At the DFT (r2SCAN) level, hexagonal Ga3Zr10Sb3 (space group P-62m) (remark: metallic, and in good metals electrons carry most of the heat) shows a B/G of 1.82, a v_l of 5.29 km s⁻¹, a speed of sound (transverse waves) of 2.98 km s⁻¹, a mean sound speed of 3.31 km s⁻¹, a Debye temperature θ_D of 355 K and a glass limit of κ_lat of 0.81 W m-1 K-1.

At the DFT (r2SCAN) level, tetragonal GaIr2BaP (space group I4mm) (remark: metallic, and in good metals electrons carry most of the heat) shows a B/G of 1.54, a v_l of 3.89 km s⁻¹, a speed of sound (transverse waves) of 2.29 km s⁻¹, a mean sound speed of 2.54 km s⁻¹, a Debye temperature θ_D of 275 K and a glass limit of κ_lat of 0.62 W m-1 K-1.

At the r2SCAN+rVV10 level, PbTe3 (space group P4/nmm) (remark: metallic, and in good metals electrons carry most of the heat) shows a B/G of 4.51, a v_l of 2.90 km s⁻¹, a speed of sound (transverse waves) of 1.20 km s⁻¹, a mean sound speed of 1.36 km s⁻¹, a Debye temperature θ_D of 126 K and a glass limit of κ_lat of 0.29 W m-1 K-1.

According to DFT (r2SCAN), tetragonal Al4IrYSi2 (space group P4/mmm) (remark: metallic, and in good metals electrons carry most of the heat) has a B/G of 2.42, a v_l of 5.75 km s⁻¹, a speed of sound (transverse waves) of 2.97 km s⁻¹, a mean sound speed of 3.32 km s⁻¹, a Debye temperature θ_D of 380 K and a glass limit of κ_lat of 0.96 W m-1 K-1.

At the DFT (r2SCAN) level, hexagonal Al3Zr5Sc (space group P63/mcm) (remark: metallic, and in good metals electrons carry most of the heat) shows a B/G of 1.74, a v_l of 5.86 km s⁻¹, a speed of sound (transverse waves) of 3.34 km s⁻¹, a mean sound speed of 3.72 km s⁻¹, a Debye temperature θ_D of 403 K and a glass limit of κ_lat of 0.93 W m-1 K-1.

At the DFT (r2SCAN) level, MgTiIrGa (space group F-43m) shows a B/G of 3.09, a v_l of 4.82 km s⁻¹, a speed of sound (transverse waves) of 2.29 km s⁻¹, a mean sound speed of 2.58 km s⁻¹, a Debye temperature θ_D of 309 K and a glass limit of κ_lat of 0.85 W m-1 K-1.

According to r2SCAN+rVV10, Cs2RbAlAs2 (space group Ibam) has a B/G of 1.76, a v_l of 2.75 km s⁻¹, a speed of sound (transverse waves) of 1.56 km s⁻¹, a mean sound speed of 1.74 km s⁻¹, a Debye temperature θ_D of 158 K and a glass limit of κ_lat of 0.30 W m-1 K-1.

According to DFT (r2SCAN), rhombohedral Zn9La2Sr (space group R-3m) (remark: metallic, and in good metals electrons carry most of the heat) has a B/G of 3.26, a v_l of 3.60 km s⁻¹, a speed of sound (transverse waves) of 1.68 km s⁻¹, a mean sound speed of 1.89 km s⁻¹, a Debye temperature θ_D of 208 K and a glass limit of κ_lat of 0.53 W m-1 K-1.